O12 Pu2 Rb5 [P-1, No. 2] / r²SCAN / magnetization M: 0.05 Bohr magnetons per atom
Co1 Pt4 Rh1 [Cmmm, No. 65], 1/1 superlattice / r²SCAN / magnetization M: 0.68 Bohr magnetons per atom
B6 Ba2 Mn1 O12 [R-3, No. 148] / r2SCAN+U (remark: the magnetic order is undecided) / magnetization M: 0.24 Bohr magnetons per atom
B1 C1 Ce1 Cs1 N2 O3 [P-1, No. 2] / r2SCAN+rVV10 / magnetization M: 0.00 Bohr magnetons per atom
Cs5 F12 Np2 [C2/m, No. 12] / r²SCAN / magnetization M: 0.37 Bohr magnetons per atom
K2SrMnF6 [P21/c] / r2SCAN+U / magnetization M: 0.50 Bohr magnetons per atom
Cu2 O5 Sr3 [Immm, No. 71] / r²SCAN / magnetization M: 0.00 Bohr magnetons per atom
Cr2N [P-31m] / HSE06+D3 (remark: in its own antiferromagnetic order) / magnetization M: 0.00 Bohr magnetons per atom
B19 TiPt [Pmma, No. 51] / r²SCAN / magnetization M: 0.00 Bohr magnetons per atom
β-GaO(OH) [Pmn21, No. 31] / HSE / magnetization M: 0.00 Bohr magnetons per atom
Cr1 O4 Sc1 [I41/amd, No. 141], input structure in space group I41/amd / r²SCAN / magnetization M: 0.17 Bohr magnetons per atom
Co2 Nb1 [Immm, No. 71] / vdW-DF-cx / magnetization M: 0.53 Bohr magnetons per atom
Al1 Ni1 Pd1 Pt1 [Pmmm, No. 47] / r²SCAN / magnetization M: 0.20 Bohr magnetons per atom
La5Ge3 [P63/mcm] / r²SCAN / magnetization M: 0.17 Bohr magnetons per atom
Cr2 Fe1 Mn1 [F-43m, No. 216] / r²SCAN / magnetization M: 0.75 Bohr magnetons per atom
Cu1 Ge1 U1 [P-6m2, No. 187] / DFT-LDA / magnetization M: 0.74 Bohr magnetons per atom
nichromite (NiCr2O4) / vdW-DF-cx / magnetization M: 0.14 Bohr magnetons per atom [experimental value: saturation moment per atom = 0.0457 μB (spinel)]
MnAsS4 [C2/m], spins parallel / HSE / magnetization M: 0.37 Bohr magnetons per atom
Nb3MnC [Cm] / r²SCAN / magnetization M: 0.68 Bohr magnetons per atom
Sr5Ca [Pmmn] / r²SCAN / magnetization M: 0.17 Bohr magnetons per atom
MgV3O4 [I4/mmm] / r²SCAN / magnetization M: 0.00 Bohr magnetons per atom
C1 Si2 [P43212, No. 96] / r2SCANh / magnetization M: 0.00 Bohr magnetons per atom
Ca1 Mn2 Si2 [I4/mmm, No. 139] / r²SCAN / magnetization M: 0.00 Bohr magnetons per atom
Cd15 In3 N19 Zr36 [P-6m2, No. 187] / r²SCAN / magnetization M: 0.00 Bohr magnetons per atom